When ThOs2 in Fd-3m is calculated with r2SCAN, the electrons per atom (filled shells, Th 6d) is 2.8, the band centre from the Fermi level (filled shells, Th 6d) is -3.15 eV, the electrons per atom (filled shells, Th 5f) is 0.7, the band centre from the Fermi level (filled shells, Th 5f) is -1.92 eV, the electrons per atom (filled shells, Os 5d) is 6.8 and the band centre from the Fermi level (filled shells, Os 5d) is -2.86 eV.
When amorphous Hf0.71Al0.19Zr0.1OxNy (N/(N+O) = 0.26) is calculated with r2SCAN+rVV10 (remark: a learned potential made the glass; this method failed its lab check; its conductivities tend to be low), the Allen-Feldman thermal conductivity (600 K) is 0.989 W/(m K).